Simulation summary

formula  space group  theory  unit cell volume [Å³]  number of formula units Z
Ag24Pd11Te  Cm, No. 8  DFT (r2SCAN)  1201  2
BeTe  F-43m, No. 216  DFT (PBE)  181.8  4